Calculated properties

According to GGA-PBEsol, beta-Si3N4 [P63/m] has a conventional cell volume (Z = 2) of 147.9 Å³ and a volume per atom of 10.56 Å³.

According to r²SCAN, Zn4Ir2Pr [No. 139] has a conventional cell volume of 225.3 Å³ and a number of formula units Z of 2.